SOGGA predicts that MgAl$_{2}$Se$_{4}$ in I-4 has a frequency of the lowest Γ-point optical mode (negative values denote imaginary frequencies) of 77.86 1/cm, a mean high-frequency relative permittivity of 5.840, an isotropically averaged refractive index n(λ → ∞) of 2.417 and an extraordinary minus ordinary refractive index of 0.036. GFN1-xTB (tight binding) gives Ga$_{6}$P$_{5}$Sb in P3m1 a frequency of the lowest Γ-point optical mode (negative values denote imaginary frequencies) of 28.93 1/cm. DFT-r2SCAN predicts that ZrRhPtAu in Pmmm has a frequency of the lowest Γ-point optical mode (negative values denote imaginary frequencies) of 100.8 1/cm. DFT-r2SCAN gives TiNbCoSi2 in I-4m2 a frequency of the lowest Γ-point optical mode (negative values denote imaginary frequencies) of 87.77 1/cm. r2SCAN+D3(BJ) predicts that ZrS2 in P63mc (-4.5% biaxial strain in the (0001) plane) has a frequency of the lowest Γ-point optical mode (negative values denote imaginary frequencies) of 23.85 1/cm. DFT-PBEsol gives BaAu$_{3}$Si in I4mm a frequency of the lowest Γ-point optical mode (negative values denote imaginary frequencies) of 15.49 1/cm. DFT-HSE06 gives Ca2RuNiGe2 in P-4m2 a frequency of the lowest Γ-point optical mode (negative values denote imaginary frequencies) of 136.9 1/cm. DFT-PBEsol gives LuBS$_{3}$ in C2/m a frequency of the lowest Γ-point optical mode (negative values denote imaginary frequencies) of 80.82 1/cm, a mean high-frequency relative permittivity of 8.105 and an isotropically averaged refractive index n(λ → ∞) of 2.847. AM05 gives B1 aluminum nitride (-3.6% biaxial strain in the (001) plane) a frequency of the lowest Γ-point optical mode (negative values denote imaginary frequencies) of 317.5 1/cm, a mean high-frequency relative permittivity of 5.032, an isotropically averaged refractive index n(λ → ∞) of 2.243 and an extraordinary minus ordinary refractive index of 0.073. Experiment gives unstrained AlN (P63mc) an electronic permittivity of 4.6 and a refractive index of 2.15 (infrared). DFT-PBEsol predicts that CsYS2 in P63/mmc has a frequency of the lowest Γ-point optical mode (negative values denote imaginary frequencies) of 45.81 1/cm. PET-OMat-S (machine-learned potential) gives TiCo$_{5}$ in Cmmm (on the lattice of TiIr5) a frequency of the lowest Γ-point optical mode (negative values denote imaginary frequencies) of 58.23 1/cm. SevenNet-0 (machine-learned potential) gives In$_{4}$NPAs$_{2}$ in P3m1 (-1.5% biaxial strain in the (10-10) plane) a frequency of the lowest Γ-point optical mode (negative values denote imaginary frequencies) of 21.06 1/cm.